Calculated properties

| Compound | Space group | Case | Theory | Coefficient of the T-linear term in the electronic heat capacity [mJ/(mol K²)] |
|---|---|---|---|---|
| tetragonal NbRu | - | - | PBEsol+DMFT | 6.554 |
| Sn2TiS3Te3 | P3m1 | - | PBEsol+DMFT | 6.714 |
| Co3Ru2 | - | film with its surfaces parallel to the (001) planes, parent-cubic {110} orientation, with a thickness of about 13 Å | PBEsol+DMFT | 48.750 |
| ScZrRhCu | F-43m | - | PBEsol+DMFT | 6.912 |
| Co4PSi3Y2 | No. 99 | +1% [110] uniaxial strain | PBEsol+DMFT | 25.27 |
| CoPt6Rh2Sc3 | No. 12 | biaxial ε_∥ = -3.6%, (001) plane | PBEsol+DMFT | 49.31 |
| Ta2Mo3C2N3 | P3m1 | - | PBEsol+DMFT | 5.14 |
| Co3Hf8Ni | No. 123 | biaxial ε_∥ = +2.25%, (001) plane | PBEsol+DMFT | 46.85 |